{"compound": "Cr3NiP4", "space_group": "#2", "method": "MS-B86bl", "remark": "not the ground state", "magnetization M [μB/atom]": 0.43}
{"compound": "RbEuAsSe3(100) slab", "space_group": "#14", "method": "r2SCAN+rVV10", "E_vac − E_VBM [eV]": 2.33}
{"compound": "Ba4As2Se", "space_group": "I-42d", "method": "r2SCANh", "magnetization M [μB/atom]": 0.00}
{"compound": "BiSc8S4", "space_group": "I4/m", "method": "r2SCAN", "DOS at EF [per eV per atom]": 0.49}
{"compound": "CrB-type YGe(100) slab", "space_group": "#63", "system": "8.5-Å-thick slab", "method": "PBEsol+D3(BJ)", "DOS near EF (about ±0.2 eV) [states/eV per atom]": 0.886}
{"compound": "MgRh2Ga2", "space_group": "P4/mbm", "method": "r2SCAN", "ratio of absorption cross-section to particle volume for a small sphere suspended in water at wavelengths of 400 to 700 nm [μm²/μm³]": 21, "ratio of absorption cross-section to particle volume for a small sphere suspended in water at wavelengths of 700 to 1350 nm [μm²/μm³]": 7.3}
{"compound": "Pt2AlSi", "space_group": "#11", "method": "r2SCAN", "nearest-neighbour Pt–Si distance [Å]": 2.45, "nearest-neighbour Pt–Al distance [Å]": 2.61}
{"compound": "Ca2Fe(BO3)2", "space_group": "#12", "method": "r2SCAN+U", "theoretical minimum direct band gap [eV]": 3.19}